DFT results

r2SCAN+SOC predicts that FeRu4Ir4 (I4/mmm) has a μ_orb of Fe (spins ∥ c) of 0.089 μ_B, a μ_orb of Ru (spins ∥ c) of 0.006 μ_B, a Fe orbital moment for magnetization along the a axis of 0.090 μ_B and a Ru orbital moment for magnetization along the a axis of 0.008 μ_B.